- Mo₀.₂₅Ir₀.₇₅O₂ (space group P4₂/mnm, no. 136), disordered solid solution: r2SCAN+U average sphere-integrated spin moment magnitude per Ir atom 0.11 μ_B, average sphere-integrated spin moment magnitude per Mo atom 1.04 μ_B, average sphere-integrated spin moment magnitude per O atom 0.06 μ_B
- Ni0.75Mg0.25O (space group Fm-3m), random alloy: r2SCAN+U average sphere-integrated spin moment magnitude per Ni atom 1.67 μ_B